At the r2SCAN+rVV10 level, tetragonal MnF₂(100) on PbFCl-type BaHBr(001) shows a work of separation of 0.263 J/m², a shortest distance across of 2.85 Å and an interface dipole of 0.438 eV.